Simulation summary

PBE gives CoNiCuAl3 (P2/m) a cell volume V (Z = 1) of 86.70 Å³.

LDA predicts that PtS2 (#186) has a unit cell volume (Z = 2) of 108.0 Å³.

PBEsol gives SrAg2GaSn (#107) a unit-cell volume (10 atoms) of 229.6 Å³ and a volume per atom of 22.96 Å³.

r2SCAN gives FeCoAl (#156) a cell volume V (6 atoms) of 69.78 Å³.

r2SCAN predicts that CuAg5 (#12) has a cell volume V of 196.4 Å³, a number of formula units Z of 2 and a volume per atom of 16.37 Å³.

r2SCAN gives Hg6SSeTe4 (P3m1) a cell volume of 394.6 Å³ and a number of formula units Z of 1.

SevenNet-0 (machine-learned potential) gives MgCuSSe (R3m) a unit cell volume (hexagonal axes, 24 atoms) of 533.0 Å³ and a volume per atom of 22.21 Å³.

PBEsol gives AgNiCu2 (#8) a unit cell volume (Z = 2) of 99.47 Å³.

PBEsol gives Ni2AgIn2 (#164) a cell volume V (10 atoms) of 167.0 Å³ and a volume per atom of 16.70 Å³.

r2SCAN predicts that Ti3W3Re3Pd (#123) has a volume of the conventional unit cell of 614.4 Å³, a number of atoms in the cell of 40 and a volume per atom of 15.36 Å³.

r2SCAN gives TiMnNi2Ir2Al2 (#115) a unit cell volume (Z = 1) of 106.1 Å³.

r2SCAN gives Zr3P2S2 (#65) a volume of the conventional unit cell of 284.8 Å³, a number of atoms in the cell of 14 and a volume per atom of 20.34 Å³.